Computed values

BaPdSeS [P2<sub>1</sub>/m]; PBEsol; cell volume (Z = 2) 207.6 Å³